Computed values

Q: What does dielectric-dependent PBE0 give for amorphous HfO2 on GaN (remark: a learned potential made the glass)?
A: The computed electronic band gap of the insulating layer is 6.24 eV.

Task: estimate the r2SCAN result for the Fe1 Ni5(131) surface (Cmmm, no. 65) (outermost layer Fe1 Ni5, subsurface Fe1 Ni5).
Answer: azimuthally averaged tensile surface stress 2.3 N/m

Q: What does r2SCAN + SOC give for holes in Mg1 Sb2 Te4 (R-3m, no. 166) (remark: The undoped crystal's own electrons and holes change the coefficient by 10 μV/K or more up to 10¹⁸ per cm³ at 600 K and up to 10¹⁹ at 900 K, and the second set's often at heavier doping and lower temperature too. Those values, of which some even have their sign reversed, hang on the gap, and on giving electrons and holes the same relaxation time. r2SCAN usually makes a gap too narrow. HSE06 gives these bands a gap of 0.48 eV)?
A: The max. power factor/τ (Seebeck magnitude ≥ 100 μV/K, T = 300 K) is 2.3 ×10¹⁰ W/(m K² s).

Task: estimate the r2SCAN result for As1 Pt1 Tm1 (P63/mmc, no. 194).
Answer: mean Bader charge on thulium atoms 1.79 e, mean Bader charge on platinum atoms -1.16 e and mean Bader charge on arsenic atoms -0.63 e